compound & symmetry & system & functional & remark & result \\
\hline
SrHg2O2Cl2 & P21/c & Cl on O's site, site 4e at 0.33 0.08 1.0 & HSE06 & - & charge-state transition level (+/-) referenced to the VBM 2.50 eV; charge-state transition level (+/-) under the CBM 0.58 eV \\
KH$_{3}$Se$_{2}$O$_{8}$ & P2$_{1}$/c, no. 14 & hydrogen self-interstitial & HSE06 & - & charge-state transition level (+/-) referenced to the VBM 2.80 eV; charge-state transition level (+/-) under the CBM 3.03 eV \\
MgGa$_{4}$O$_{7}$ & C2/c, no. 15 & missing gallium atom, 8f site at (0.12, 0.44, 0.71) & r2SCAN with HSE06 band edges & - & charge-state transition level (-/2-) referenced to the VBM 2.39 eV; charge-state transition level (-/2-) under the CBM 2.11 eV; charge-state transition level (2-/3-) referenced to the VBM 3.06 eV; charge-state transition level (2-/3-) under the CBM 1.44 eV \\
beta-Si3N4 & P63/m & Ge on Si's site next to P on Si's site & r²SCAN & Ge_Si–P_Si(-3) has rearranged away from the named sites; some electrons of Ge_Si–P_Si(-3) may be the host's own; Ge_Si–P_Si(-5) has rearranged away from the named sites; some electrons of Ge_Si–P_Si(-5) may be the host's own; Ge_Si–P_Si(-5) may not be converged & charge-state transition level (3-/5-) referenced to the VBM 4.90 eV \\
ZnBeTe$_{2}$ & Pmn2$_{1}$, no. 31 & tellurium antisite on the zinc site & r2SCAN+rVV10 with HSE06 band edges & - & charge-state transition level (2+/+) referenced to the VBM 0.06 eV; charge-state transition level (2+/+) under the CBM 2.51 eV; charge-state transition level (+/0) referenced to the VBM 0.42 eV; donor ionization energy (+/0) 2.15 eV; acceptor ionization energy (0/-) 1.32 eV; charge-state transition level (0/-) under the CBM 1.25 eV \\
Tm$_{3}$B$_{5}$O$_{12}$ & Pmna, no. 53 & chlorine-for-oxygen substitution, 4h site at (0, 0.24, 0.93) & r2SCAN with HSE06 band edges & 4f levels left out & charge-state transition level (+/-) referenced to the VBM 5.90 eV; charge-state transition level (+/-) under the CBM 1.27 eV \\
Hf$_{2}$(CN$_{2}$)N$_{2}$ & P-3m1, no. 164 & hafnium self-interstitial & HSE06 & - & charge-state transition level (4+/2+) referenced to the VBM 1.44 eV; charge-state transition level (4+/2+) under the CBM 2.10 eV; charge-state transition level (2+/0) referenced to the VBM 1.99 eV; charge-state transition level (2+/0) under the CBM 1.55 eV; acceptor ionization energy (0/-) 2.92 eV; charge-state transition level (0/-) under the CBM 0.63 eV \\
Ba$_{2}$SiSe$_{4}$ & P2$_{1}$/m, no. 11 & silicon antisite on the selenium site, Wyck. 2e, frac. coords [0.59, 0.25, 0.36] & HSE06 & - & charge-state transition level (2+/+) referenced to the VBM 0.63 eV; charge-state transition level (2+/+) under the CBM 2.62 eV; charge-state transition level (+/0) referenced to the VBM 1.45 eV; donor ionization energy (+/0) 1.80 eV; acceptor ionization energy (0/-) 1.89 eV; charge-state transition level (0/-) under the CBM 1.36 eV \\